Simulation summary

When interstitial Se in BaGa2Se4 (Cccm, #66) is calculated with r²SCAN+rVV10 with HSE06 band edges, the emission width at 300 K (electron capture at charge +2) is 0.46 eV.
When PdPt2Cu3 (P4/mmm, #123) is calculated with r2SCAN meta-GGA, the formation energy is -0.1 eV/atom.
When CrMo2CN2 (P-6m2) is calculated with HSE06 hybrid DFT, the theoretical band gap is 0.0 eV.
When a F-for-Te substitution in Ga2TeSe2 (I4_1md, #109) is calculated with r²SCAN+rVV10 with HSE06 band edges, the unpaired electrons (charge +1) is 0.00, the unpaired electrons (charge 0) is 1 and the unpaired electrons (charge -1) is 0.00.
When LaNiPdSnSb (P4/nmm, #129) is calculated with r2SCAN meta-GGA, the elastic constant (C11) is 164 GPa, the elastic constant (C12) is 56.8 GPa, the elastic constant (C13) is 86.2 GPa, the elastic constant (C33) is 148 GPa, the elastic constant (C44) is 43.4 GPa and the elastic constant (C66) is 40.1 GPa.
When Rb3NbS4 (Pnma) is calculated with r²SCAN+rVV10, the elastic constant (C11) is 37.7 GPa, the elastic constant (C12) is 16.0 GPa, the elastic constant (C13) is 11.2 GPa, the elastic constant (C22) is 27.5 GPa, the elastic constant (C23) is 14.2 GPa and the elastic constant (C33) is 32.3 GPa.
We ran r²SCAN+rVV10 shifted to the HSE06 gap on TaOI2Br (C2/m, #12) and found that its theoretical onset above band gap is 0.28 eV, its onset of direct absorption at 10 per μm is 2.72 eV, its direct absorption at 589 nm is 0.14 per μm and its efficiency of an ideal solar cell 0.5 μm thick by direct absorption is 15.9 %.
When Nb4Co3Ni3Cu2 (Pm, #6) (+0.8% biaxial strain in the (001) plane) is calculated with r2SCAN meta-GGA, the lattice constant a is 4.817 Å, the lattice constant b is 7.736 Å, the lattice constant c is 4.790 Å, the density is 9.148 g/cm³, the mean distance to the nearest neighbour is 2.488 Å and the shortest distance from Nb to its first shell of neighbours is 2.722 Å.